Simulation summary

orthorhombic Rb<sub>2</sub>CdGeS<sub>4</sub> [Pca2<sub>1</sub>, #29], temperature: 300 by r2SCAN+rVV10 -> r2SCAN BTE 4ph share of heat-carrying phonon scattering at T = 300 K 22.8 %, thermal-conductivity-weighted median phonon mean free path at 300 K from r2SCAN BTE calculations 12.2 nm